According to PBEsol, lanthanum oxyselenide (P-3m1) has a phonon ⟨Γ/ω⟩ at 300 K (PBEsol, BTE) of 1.7 %, a phonon thermal conductivity κph in the direction of poorest heat conduction at 300 K calculated with PBEsol of 8.94 W m-1 K-1, a PBEsol lattice thermal conductivity anisotropy κ_max/κ_min at 300 K of 1.2, a largest eigenvalue of the κl tensor at 300 K (Peierls–Boltzmann equation, DFT-PBEsol) of 10.92 W m-1 K-1, a MFP above which phonons contribute half of κL at 300 K from the Boltzmann transport equation with PBEsol of 42.8 nm and a PBEsol-BTE mean phonon thermal conductivity at 300 K neglecting phonon-isotope scattering of 10.43 W m-1 K-1. According to PBEsol, BaSr2UN4 (Fmm2) has a phonon ⟨Γ/ω⟩ at 300 K (PBEsol, BTE) of 4.8 %, a phonon thermal conductivity κph in the direction of poorest heat conduction at 300 K calculated with PBEsol of 1.80 W m-1 K-1, a PBEsol lattice thermal conductivity anisotropy κ_max/κ_min at 300 K of 1.9, a largest eigenvalue of the κl tensor at 300 K (Peierls–Boltzmann equation, DFT-PBEsol) of 3.43 W m-1 K-1, a MFP above which phonons contribute half of κL at 300 K from the Boltzmann transport equation with PBEsol of 9.4 nm and a PBEsol-BTE mean phonon thermal conductivity at 300 K neglecting phonon-isotope scattering of 2.41 W m-1 K-1.